{"formula": "Hf2Ni3Au", "sg": "P4mm", "xc": "r2SCAN", "unscreened Drude plasma frequency ħω_p [eV]": 4.07, "lowest of the three principal unscreened plasma energies [eV]": 3.13, "energy of the lowest plasmon mode [eV]": 11.77, "solar absorptance at zero transmittance [%]": 52, "visible light transmission (VLT) through a 10 nm film [%]": 31, "width of the energy range where the principal components of Re ε differ in sign [eV]": 0.00}
{"formula": "ZrO2", "sg": "P42/nmc", "case": "F migration by the vacancy mechanism, tetragonal, on O's site, paired with a vacancy of O, charge +1", "xc": "HSE06", "remark": "At the highest saddle the closed shell isn't the lowest electronic state", "migration barrier in the (0 0 1) plane [eV]": 1.90, "energy of the highest saddle point for an impurity jump [eV]": 1.97}